Mg2VPt3 in P4/mmm was studied in r²SCAN, where its energetic preference for ferromagnetism over the lowest-lying alternative ordering equals -70 meV per magnetic atom.
YScAlN3 in P3m1 (-3% (0001) biaxial strain, out-of-plane dimension fixed) was studied in r²SCAN, where its total energy per atom referenced to zero strain equals 36.04 meV/atom and its average in-plane normal stress (+ tensile, − compressive) equals -17.44 GPa.
AlTiTaO6 in P-421m was studied in r²SCAN, where its mean atomic volume equals 10.4 Å^3/atom.
Within GGA-PBE, Gd8MgZn in P4/mmm is found to have a net magnetization of 3.00 μB/atom.
Within r2SCAN+rVV10, InTaS2 in P3m1 is found to have a mean atomic volume of 24.9 Å^3/atom.
NaSn2F5 in Ccce was studied in HSE06, where its calculated lowest direct bandgap equals 4.54 eV.
Zr2CN in R-3m was studied in GGA-PBEsol, where its PBEsol (∂P/∂T)_V at 300 K equals 4.45 MPa/K.
Within PET-OMAD-S (machine-learned potential), K8Te3Se in Pm-3m is found to have a B0 of 15 GPa.
Within LDA, a 2D form of rhombohedral antimony triselenide (N = 2 layers) (remark: doubtful: it includes the strain energy of another functional's geometry) is found to have an energy of cleavage of 0.30 J m⁻².
Al3PAs2 in Imm2 was studied in SCAN (remark: doubtful: it includes the strain energy of another functional's geometry), where its E_f equals -0.65 eV atom⁻¹.
Within GGA-PBE, beta-ErH2 in Fm-3m is found to have a ρ of 8.36 g/cm3, an energy relative to competing phases of -24 meV/atom and a total DOS at the Fermi energy of 0.21 per eV per atom. As measured, it has a density of 8.36 g/cm³ (fluorite).
Within r2SCAN+U, Cs5Co2F12 in P2/m is found to have a calculated VBM–CBM gap of 1.29 eV.
Within GGA-PBEsol, rock-salt titanium carbide is found to have a stiffness matrix element C44 of 174.0 GPa, a νH of 0.212, a longitudinal wave speed cL in a polycrystal of 10.18 km s⁻¹, a polycrystalline transverse sound velocity of 6.155 km s⁻¹ and an elastic Debye temperature θD of 943.3 K. Measurements on it find a C44 of 175 GPa (cubic, single crystal, 298 K), a Poisson's ratio of 0.19 (bulk value), a longitudinal speed of sound of 10.09 km/s (ceramic, 96% dense, pulse-echo ultrasonic), a transverse speed of sound of 6.1 km/s (ceramic, 96% dense, pulse-echo ultrasonic) and a Debye temperature of 940 K (from elastic constants, per gram-atom basis, average or preferred value).
TiNbSi2 in Immm was studied in GGA-PBE, where its DOS within ~0.4 eV of EF equals 0.523 states/eV per atom.
SrIn4P in Cmcm was studied in r²SCAN, where its ρ equals 5.70 g/cm3, its energy relative to competing phases equals 100 meV/atom, its atomization energy per atom equals 2.86 eV atom⁻¹ and its total DOS at the Fermi energy equals 0.35 per eV per atom.
LiBF4 in Pnma was studied in r²SCAN (remark: without LO-TO splitting), where its top zone-centre optical mode equals 1154 cm^-1.